MoFe8 (No. 139)
functional: PBEsol
remark: doubtful
wavenumber of the lowest-lying optical phonon at the Brillouin zone centre (negative if imaginary): 131.9 1/cm

SrHfF6 (No. 14), mobile holes (h⁺)
functional: r²SCAN + SOC
remark: The holes are so heavy that they may hop rather than move in bands, which the calculation assumes
(S²σ/τ)_max at T = 300 K: 0.79 ×10¹⁰ W/(m K² s)
(S²σ/τ)_max at T = 600 K: 1.4 ×10¹⁰ W/(m K² s)